Simulation summary

DFT-HSE06 predicts that tetragonal HgMn<sub>2</sub>S<sub>2</sub>Te (#119) (remark: not the ground state) has a net magnetic moment of 10.00 μB per formula unit.
DFT-PBE gives α-Bi<sub>2</sub>Rh a net magnetic moment of 0.00 μB per formula unit.
DFT-r2SCAN predicts that V5CrRu4 (P4/mmm) has a net magnetic moment of 2.35 μB per formula unit.
HSE06+D3 predicts that hexagonal Li<sub>2</sub>Te (#194) has a net magnetic moment of 0.00 μB per formula unit.
DFT-r2SCAN predicts that Cs4SrMn3F12 (R-3m) (remark: another spin order may be lower) has a net magnetic moment of 5.0 μB per formula unit.
DFT-PBEsol predicts that Heusler CrRu<sub>2</sub>Ge has a net magnetic moment of 0.00 μB per formula unit.
DFT-r2SCAN gives CoPd4Ga5 (P4/mmm) (remark: another spin order may be lower) a net magnetic moment of 0.94 μB per formula unit.
DFT-PBE gives Re3PtB5 (P3m1) a net magnetic moment of 0.00 μB per formula unit.
DFT-r2SCAN predicts that Y3Mn5O12 (Pm) (remark: the magnetic order is undecided) has a net magnetic moment of 4.0 μB per formula unit.
DFT-r2SCAN gives tetragonal CoLaSiN (#129) a net magnetic moment of 0.00 μB per formula unit.
r2SCAN+rVV10 predicts that monoclinic Pu<sub>2</sub>YTl<sub>3</sub>Te<sub>6</sub> (#12) has a net magnetic moment of 0.00 μB per formula unit.
PBE+U predicts that Cd2CrMnO5 (Ima2) (remark: another spin order may be lower) has a net magnetic moment of 6.98 μB per formula unit.
DFT-r2SCAN gives orthorhombic GaFeMn<sub>2</sub> (#44) a net magnetic moment of 0.00 μB per formula unit.
r2SCAN+rVV10 gives rhombohedral Hf<sub>28</sub>N<sub>29</sub> (#166) a net magnetic moment of 0.00 μB per formula unit.
DFT-PBE gives Gd3Mg2Au5 (R-3m) a net magnetic moment of 0.00 μB per formula unit.
DFT-r2SCAN predicts that ZrMoAl (Cmcm) has a net magnetic moment of 0.00 μB per formula unit.